Computed values

At the r2SCAN level, SnCa6Ge2 in Immm shows a density of states at the Fermi energy including spin-orbit interaction of 0.20 per eV per atom. According to r2SCAN, Pt3AgB in P-6m2 has a density of states at the Fermi energy including spin-orbit interaction of 0.32 per eV per atom. According to r2SCAN+rVV10, Sn2La5Sb2 in Cmce has a density of states at the Fermi energy including spin-orbit interaction of 0.70 per eV per atom. According to r2SCAN, Ca2Rh3PtSi4 in P-4m2 has a density of states at the Fermi energy including spin-orbit interaction of 0.56 per eV per atom and a cohesive energy including spin-orbit coupling of 5.32 eV atom⁻¹.